DFT results

monoclinic hafnium dioxide in #14, Lu$_{Hf}$–Sn$_{Hf}$ complex / hybrid DFT (HSE06) / pair binding energy (energy released on pairing) for Fermi level at the host's own trapped hole's level 0.12 eV / pair binding energy (energy released on pairing) for E$_{F}$ = E$_{v}$ + E$_{g}$/2 0.06 eV / pair binding energy (energy released on pairing) for n-type limit, E$_{F}$ = E$_{c}$ -0.35 eV / pair binding energy (energy released on pairing) for neutral defects 0.14 eV
monoclinic ZrO2 in P21/c, Ca on Zr's site next to Sc on Zr's site / DFT (r2SCAN) / pair binding energy (energy released on pairing) for Ca$_{Zr}^{-2}$ + Sc$_{Zr}^{-1}$ → (Ca$_{Zr}$–Sc$_{Zr}$)$^{-3}$ -0.29 eV